We ran r²SCAN on Cu3SbTe3S (R3m) and found that its volume of the conventional unit cell (hexagonal axes, 24 atoms) is 616.5 Å³ and its volume per atom is 25.69 Å³.

We ran GGA-PBEsol on CoMo2 (Fmmm) and found that its unit cell volume is 161.8 Å³, its number of formula units Z is 4 and its volume per atom is 13.48 Å³.

When TiVW2 (P4/mmm) is calculated with LAK, the cell volume V (4 atoms) is 62.68 Å³ and the volume per atom is 15.67 Å³.

We ran r²SCAN on Ag2S (Cmcm) and found that its unit-cell volume (12 atoms) is 245.2 Å³.

We ran EAM (force field) on MgZrNi2 (P4_2/mmc) and found that its cell volume V is 261.3 Å³ and its number of formula units Z is 4.

When La2AlSi (Amm2) is calculated with r²SCAN, the cell volume is 221.6 Å³ and the number of atoms in the cell is 8.

When spinel Zr3N4 is calculated with r²SCAN, the unit cell volume (56 atoms) is 764.1 Å³.

When monoclinic BaBiO3 (C2/m) is calculated with HSE, the unit cell volume is 328.4 Å³ and the number of atoms in the cell is 20.

When BaCu2Te2 (Pnma) is calculated with r2SCAN+rVV10, the cell volume V is 506.8 Å³ and the number of formula units Z is 4.

We ran GGA-PBEsol on Ta4Rh (I4/m) and found that its volume of the conventional unit cell (10 atoms) is 167.7 Å³ and its volume per atom is 16.77 Å³.

When Ga3AlAs3Bi (Amm2) is calculated with PET-OMAD-S+D3(BJ) (machine-learned potential), the unit cell volume is 383.5 Å³ and the number of atoms in the cell is 16.

When V5Re2B8 (Immm) is calculated with GGA-PBE, the unit-cell volume is 271.8 Å³ and the number of formula units Z is 2.

When TaBiO5 (P4/n) is calculated with vdW-DF3-opt2, the conventional cell volume (Z = 2) is 193.3 Å³ and the volume per atom is 13.81 Å³.

When Fe3In (Pm-3m) is calculated with GGA-PBEsol, the unit-cell volume (Z = 1) is 53.06 Å³.

When Nb2WSi3C6 (P3m1) is calculated with GGA-PBEsol, the unit cell volume (Z = 1) is 142.4 Å³.

When chalcopyrite MgSiP2 (I-42d) is calculated with GGA-PBEsol, the volume of the unit cell (16 atoms) is 331.4 Å³.

We ran GGA-PBEsol on SrHg (R-3m) and found that its cell volume (hexagonal axes) is 180.9 Å³ and its number of formula units Z is 3.

We ran SevenNet-0 (machine-learned potential) on ZrNiZnSi2 (I-4m2) and found that its volume of the unit cell is 147.3 Å³ and its number of atoms in the cell is 10.

When Ga3AlP4 (Amm2) is calculated with PET-OMAD-S (machine-learned potential), the conventional cell volume is 323.2 Å³ and the number of formula units Z is 2.

We ran B3LYP on Li2ZnGe (F-43m) and found that its volume of the conventional unit cell is 237.4 Å³ and its number of formula units Z is 4.

We ran DFT-LDA on Ir3B2 (I4/mmm) and found that its cell volume is 109.9 Å³ and its number of atoms in the cell is 10.

We ran r²SCAN on TlOsO4 (I41/a) and found that its unit cell volume (Z = 4) is 433.2 Å³.

When BaSi6ON8 (Imm2) is calculated with r²SCAN, the volume of the conventional unit cell (Z = 2) is 382.1 Å³.

When LuInV2O8 (I-4) is calculated with GGA-PBEsol, the cell volume (24 atoms) is 265.2 Å³ and the volume per atom is 11.05 Å³.

When TiW5Al2 (P-4m2) is calculated with AM05, the volume of the unit cell (Z = 1) is 120.2 Å³ and the volume per atom is 15.02 Å³.

We ran GGA-PBEsol on Ba2Nb2O7 (C2/m) and found that its volume of the conventional unit cell (22 atoms) is 439.8 Å³ and its volume per atom is 19.99 Å³.

We ran r²SCAN on NbO2F (P2_12_12_1) and found that its volume of the conventional unit cell is 207.0 Å³ and its number of formula units Z is 4.

We ran r²SCAN on Mn3SiC (Cmcm) and found that its cell volume V is 218.2 Å³ and its number of formula units Z is 4.

We ran PET-OMat-S (machine-learned potential) on CdZn3Se2STe (Cmm2) and found that its unit cell volume (32 atoms) is 820.3 Å³ and its volume per atom is 25.64 Å³.

We ran r²SCAN on Al4Ge3O12 (I222) and found that its unit cell volume is 740.2 Å³ and its number of formula units Z is 4.

When RuNiGeSi (P4mm) is calculated with MACE-MPA-0 (machine-learned potential), the unit-cell volume is 50.64 Å³, the number of formula units Z is 1 and the volume per atom is 12.66 Å³.

We ran GGA-PBEsol on PtGaAl4 (I4_1/amd) and found that its cell volume (Z = 4) is 420.5 Å³.